| Formula | Space group | Functional | Mean linear thermal expansion coefficient at 300 K from r2SCAN [ppm/°C] | Average linear thermal expansion coefficient from 300 to 1000 K calculated with r2SCAN [ppm/°C] | Thermodynamic Gruneisen parameter γ_th at T = 300 K from the r2SCAN meta-GGA | Constant-volume thermal pressure coefficient at 300 K from the r2SCAN functional [MPa/K] | observed |
|---|---|---|---|---|---|---|---|
| zinc(II) oxide (ZnO) | No. 136 | r²SCAN, quasi-harmonic to first order | 3.3 | 4.8 | 0.49 | 1.31 | ZnO (P63mc): linear thermal expansion coefficient 3 10⁻⁶/K (ceramic, 298 K, 0.5% porosity); ZnO (zincite, P63mc): Grüneisen parameter 0.814 (298 K) |
| Cu2InAlTe4 | I-4 | r²SCAN+rVV10, quasi-harmonic to first order | 8.7 | 9.1 | 1.02 | 1.41 | - |
| ZrGeO4 | I41/amd | r²SCAN, quasi-harmonic to first order | 2.6 | 3.7 | 0.63 | 1.62 | - |